First-principles data

TaW7 [Immm, No. 71] / EAM (force field) / volume of the unit cell 257.0 Å³ / number of formula units Z 2
Tl2CdPbS4 [I-42m, No. 121] / TM / unit-cell volume 401.8 Å³ / number of formula units Z 2
fluorite-type CoSi2 [Fm-3m] / DFT (PBE) / unit-cell volume 155.1 Å³ / number of formula units Z 4
PtTe3 [P4/mmm, No. 123] / PET-OMAD-S (machine-learned potential) / volume of the conventional unit cell (4 atoms) 100.5 Å³
Fe8CoP [P63/mmc, No. 194] / r2SCAN meta-GGA / cell volume V 232.8 Å³ / number of atoms in the cell 20
ZrTiV2O8 [Imm2] / MACE-MPA-0 (machine-learned potential) / unit-cell volume 269.3 Å³ / number of formula units Z 2
Hf6BSnSi [P-6, No. 174] / DFT (PBEsol) / cell volume (Z = 1) 165.9 Å³
CoNiCuSn2 [P3m1, No. 156] / r2SCAN+rVV10 / volume of the conventional unit cell (Z = 1) 76.82 Å³
rock-salt NbC [Fm-3m] / r2SCAN-L / unit cell volume 90.24 Å³ / number of formula units Z 4
InScAl2O6 [P21/c, No. 14] / SevenNet-0 (machine-learned potential) / conventional cell volume 224.5 Å³ / number of atoms in the cell 20 / volume per atom 11.23 Å³
Pb2GeSi [I212121] / DFT (PBEsol) / unit cell volume 481.6 Å³ / number of formula units Z 4
CdZn3S3Te [P3m1, No. 156] / Stillinger-Weber (force field) / unit cell volume 186.4 Å³ / number of formula units Z 1
IrNiSi2 [P4mm] / PET-OMat-S (machine-learned potential) / cell volume V 51.67 Å³ / number of atoms in the cell 4
SnO(SO4) [P212121, No. 19] / HSE06 hybrid DFT / volume of the unit cell (Z = 4) 387.2 Å³
ordered In0.4Al0.6P0.8As0.2 [R3m, No. 160] / HSE06 hybrid DFT / cell volume V (hexagonal axes, 30 atoms) 689.4 Å³
LiGeN [R3m, No. 160] / HSE06+D3 / volume of the unit cell (hexagonal axes, Z = 3) 104.0 Å³